First-principles data

formula & space group & theory & result \\
\hline
hexagonal Mo$_4$O$_3$Zr$_9$ & No. 194 & r2SCAN & cell volume (32 atoms) 550.7 Å³ \\
tetragonal AlMg$_2$Sc & No. 139 & r2SCAN & cell volume 332.2 Å³; number of formula units Z 4; volume per atom 20.76 Å³ \\
rhombohedral Mo$_3$Nb$_2$ & No. 166 & r2SCAN+SOC & unit-cell volume (hexagonal axes, 15 atoms) 247.5 Å³ \\
triclinic Cu$_3$Nb$_2$Ni$_3$Ru$_3$Ta & No. 2 & N12 & cell volume (12 atoms) 157.5 Å³; volume per atom 13.13 Å³ \\